DFT results

r2SCAN predicts that Sc₃Ge₂ (I4̄2d) has a ρ_calc of 4.46 g/cm³, an energy above the convex hull of competing phases of 108 meV per atom, an E_coh per atom of 4.78 eV/atom and an electronic DOS g(E_F) of 0.60 per eV per atom.

r2SCAN gives Ag₃PO₄ (Pmn2₁) a V_zz(P) of -0.48 ×10²¹ V/m² and a (V_xx − V_yy)/V_zz at the P site of 0.88.

r²SCAN+U predicts that NiTe₄O₁₂ (P1) has a bulk modulus B_0 of 105 GPa.

r2SCAN gives Au₃GeBi (Imma) a bismuth 6s occupation number per atom of 1.9, a Bi 6s-band center vs. E_F (occupied states) of -11.03 eV, a bismuth 6p occupation number per atom of 3.0 and a Bi 6p-band center vs. E_F (occupied states) of -3.33 eV.